Calculated properties

With rev-vdW-DF2, we obtain for fluorite-type PtAl2 (Fm-3m) a unit cell volume (12 atoms) of 207.9 Å³. Calculations on intermetallic CoRh (P4/mmm) with PBE yield a unit cell volume of 75.47 Å³ and a number of formula units Z of 3. Calculations on intermetallic Ag₁₂Zn₃Al (P4/mmm) with r²SCAN yield a unit cell volume (Z = 1) of 264.5 Å³. With r2SCAN+rVV10, we obtain for the niobium molybdenum oxide NbMo₂O₆ (P4₂/mnm) a unit cell volume of 205.6 Å³, a number of atoms in the cell of 18 and a volume per atom of 11.42 Å³. Calculations on intermetallic NbCo₂Al (P4/mmm) with OFR2 yield a unit cell volume of 49.75 Å³, a number of formula units Z of 1 and a volume per atom of 12.44 Å³. With PBE, we obtain for the scandium beryllium silicide ScBeSi (P6₃/mmc) a unit cell volume of 90.24 Å³ and a number of atoms in the cell of 6. Calculations on intermetallic Fe₃Co₂Ni₂ (Cm) with PBEsol yield a unit cell volume (14 atoms) of 152.1 Å³. With HSE06, we obtain for Mg4SSe3 (I-42m) a unit cell volume of 404.4 Å³, a number of formula units Z of 2 and a volume per atom of 25.27 Å³. Calculations on Ge₄Si₃H₂Se₃Cl₆ (P2₁/c) with r2SCAN+rVV10 yield a unit cell volume of 1818 Å³, a number of atoms in the cell of 72 and a volume per atom of 25.25 Å³. Calculations on iron (Fm3̄m) with MEAM (force field) yield a unit cell volume of 47.09 Å³ and a number of atoms in the cell of 4. Calculations on PbTi(PO₄)₂ (C2/c) with r²SCAN yield a unit cell volume of 640.8 Å³, a number of formula units Z of 4 and a volume per atom of 13.35 Å³. With r2SCAN+D4, we obtain for sulfur (P3₂21) a unit cell volume of 217.3 Å³, a number of atoms in the cell of 9 and a volume per atom of 24.14 Å³.